1. Cu2ScInO4 in P-3m1: DFT-HSE06 theoretical direct gap E_g^dir 3.10 eV, theoretical energy gap including spin-orbit interaction 2.11 eV
2. tetragonal TaVO₅ in P4/n, tetragonal: DFT-HSE06 theoretical direct gap E_g^dir 3.44 eV
3. La2YCuTe5 in Cmc21: DFT-HSE06 theoretical direct gap E_g^dir 0.69 eV, theoretical energy gap including spin-orbit interaction 0.53 eV, theoretical minimum direct band gap with spin-orbit coupling 0.53 eV
4. monoclinic Cu₂ZrSiS₅ in C2, monoclinic: DFT-HSE06 theoretical direct gap E_g^dir 1.72 eV
5. (NO)(SO3Cl) in P21/c: DFT-HSE06 theoretical direct gap E_g^dir 3.38 eV, theoretical energy gap including spin-orbit interaction 3.38 eV
6. tetragonal Rb₂HfBrCl₅ in I4mm, tetragonal: r²SCAN+rVV10 theoretical direct gap E_g^dir 4.06 eV, theoretical energy gap including spin-orbit interaction 3.86 eV
7. orthorhombic BaCr₂S₃ in Cmcm, orthorhombic: DFT-HSE06 theoretical direct gap E_g^dir 0.84 eV
8. Rb3CoCl5 in I4/mcm: DFT-HSE06 theoretical direct gap E_g^dir 4.69 eV
9. triclinic C₁₆H₁₆N₂O₂S in P-1, triclinic: DFT-HSE06 theoretical direct gap E_g^dir 3.36 eV, theoretical energy gap including spin-orbit interaction 3.20 eV
10. triclinic RbLiCo₂Br₈ in P-1, triclinic: r²SCAN+U+rVV10 theoretical direct gap E_g^dir 0.94 eV
11. orthorhombic Ag₂PdO₂ in Immm, orthorhombic, geometry optimized with r2SCAN: G₀W₀@r²SCAN, plus r²SCAN's shift by spin-orbit coupling theoretical direct gap E_g^dir 1.71 eV
12. trigonal potassium nickel(IV) periodate (KNiIO₆) in P312, trigonal: r²SCAN+U theoretical direct gap E_g^dir 2.02 eV
13. monoclinic Cu₂HgGeSe₂S₂ in C2, monoclinic: DFT-HSE06 theoretical direct gap E_g^dir 0.76 eV, theoretical energy gap including spin-orbit interaction 0.74 eV, theoretical minimum direct band gap with spin-orbit coupling 0.74 eV
14. 1T-Sc2CCl2 in P-3m1: DFT-HSE06 theoretical direct gap E_g^dir 2.04 eV
15. monoclinic Li₃Ag₃CuF₈ in C2/m, monoclinic: DFT-HSE06 theoretical direct gap E_g^dir 3.59 eV
16. EuGa2Se4 in Cccm: DFT-HSE06 theoretical direct gap E_g^dir 1.89 eV